Computed values

We ran PBE on InGaAlP3 (Imm2) and found that its mean electron effective mass is 0.13 electron masses. We ran PBE on ordered AlAs0.5Sb0.5 (#31) (ε_[010] = -1.5%, uniaxial) and found that its mean electron effective mass is 0.35 electron masses. When strontium lanthanum titanium oxide (SrLa2TiO6) (#155) is calculated with r²SCAN, the mean electron effective mass is 1.18 electron masses. We ran optB86b-vdW on rock-salt SrS (uniaxial strain ∥ [001]: +1%, transverse dimensions constant) (remark: doubtful) and found that its mean electron effective mass is 0.41 electron masses. When antifluorite K2Te ((001) in-plane biaxial strain of +2%, no out-of-plane cell relaxation) is calculated with PBE+D3, the mean electron effective mass is 0.30 electron masses. We ran PBE+D3(BJ) on S1 Se3 Si1 Sn1 (#156) and found that its mean electron effective mass is 0.35 electron masses. When strontium selenide (SrSe) (#225) (constrained to the CaSe lattice) is calculated with r²SCAN, the mean electron effective mass is 0.35 electron masses. We ran mBJ on Sr2ZnP2 (I4/mmm) and found that its mean electron effective mass is 0.53 electron masses. We ran r²SCAN on potassium sodium copper oxide (KNa2CuO2) (#107) (at 4 gigapascals) and found that its mean electron effective mass is 0.95 electron masses. We ran WC on wurtzite CdSe (at 3 gigapascals) and found that its mean electron effective mass is 0.06 electron masses. Measurements on CdSe (wurtzite, P63mc) at ambient pressure find an electron mass of 0.13 m_e (300 K). When Ge1 O2 (#141) is calculated with r²SCAN, the mean electron effective mass is 0.30 electron masses. When wurtzite CdS is calculated with LDA, the mean electron effective mass is 0.11 electron masses. Measurements on CdS (P63mc) find an electron mass of 0.21 m_e (wurtzite, 300 K). We ran GLLB-SC on rock-salt CaO (#225) (ε_[111] = -0.8%, uniaxial) and found that its mean electron effective mass is 0.63 electron masses. As measured, unstrained CaO (phase not stated) has an electron mass of 0.68 m_e (700 to 800 K, polaron, Hall mobility). We ran r²SCAN on chalcopyrite ZnSnAs2 and found that its mean electron effective mass is 0.03 electron masses. We ran RPBE on indium gallium aluminum nitride (InGaAlN3) (#156) and found that its mean electron effective mass is 0.15 electron masses. We ran rev-vdW-DF2 on cubic InP (#216) (ε_[001] = -1.5%, uniaxial) (remark: doubtful: the gap is so narrow that the bands may be inverted) and found that its mean electron effective mass is 0.03 electron masses. Experiment gives unstrained InP (F-43m) an electron mass of 0.077 m_e (at Γ). We ran PBEsol on cubic antiperovskite K3AuO (under biaxial strain of -1% in the (001) plane) (remark: doubtful) and found that its mean electron effective mass is 0.33 electron masses. When zinc-blende ZnSe (under biaxial strain of +0.75% in the (001) plane) is calculated with r2SCAN+D3(BJ), the mean electron effective mass is 0.13 electron masses. Experimentally, unstrained ZnSe (zincblende, F-43m) has an electron mass of 0.14 m_e. When Cl7 F1 Sr4 (#215) is calculated with PBEsol, the mean electron effective mass is 0.42 electron masses. When B1 Ga1 P1 Sb1 (#156) is calculated with LDA, the mean electron effective mass is 0.35 electron masses. We ran revTPSS on calcium zinc arsenide (CaZn2As2) (#164) and found that its mean electron effective mass is 0.19 electron masses. When Li8ThO6 (R-3) is calculated with r²SCAN, the mean electron effective mass is 0.71 electron masses. We ran GLLB-SC on rhombohedral BaTiO3 (R3m) (-3% biaxial strain in the (0001) plane) and found that its mean electron effective mass is 0.86 electron masses. Measurements on BaTiO3 (P4mm) find an electron mass of 6.5 m_e (n-type). We ran r2SCAN+rVV10 on As1 Ga3 In1 P3 (#8) and found that its mean electron effective mass is 0.14 electron masses. We ran r²SCAN on Ge1 In2 O6 Si1 (#5) and found that its mean electron effective mass is 3.25 electron masses. When rock-salt CsF is calculated with PBEsol, the mean electron effective mass is 0.40 electron masses. When rock-salt BaO is calculated with WC, the mean electron effective mass is 0.49 electron masses. As measured, BaO (phase not stated) has an electron mass of 0.86 m_e (500 to 700 K, polaron, Hall mobility). We ran r²SCAN on wurtzite ZnO (#186) (at 2.5 gigapascals) and found that its mean electron effective mass is 0.19 electron masses. Experimentally, ZnO (P63mc) at ambient pressure has an electron mass of 0.27 m_e (mean value). We ran LDA on KBiS2 (R-3m) (on the lattice of TlBiS2) and found that its mean electron effective mass is 0.22 electron masses. When rubidium hafnium iodide (Rb2HfI6) (#128) is calculated with r2SCAN+rVV10, the mean electron effective mass is 1.38 electron masses. We ran r²SCAN on B1 MgS and found that its mean electron effective mass is 0.35 electron masses. When osmium arsenide (OsAs2) (#58) (constrained to the FeAs2 lattice) is calculated with rSCAN, the mean electron effective mass is 0.56 electron masses.